Calculated properties

* Mg3InLa2PtLi (Cm): r2SCAN (remark: doubtful: the cell and its end members may not have kept one structure) energy of mixing from Mg4La2PtLi and In4La2PtLi in the Amm2 structure -11.81 meV/atom